| formula | symmetry | method | result |
|---|---|---|---|
| GdCu2InO4 | P-3m1 | DFT-r2SCAN | energy offset ΔE to the next same-spin valence band 0.00 eV |
| CoPt3 | Cmmm | DFT-r2SCAN | logarithmic volume derivative of the magnetic moment 0.40; hydrostatic bulk modulus 243 GPa |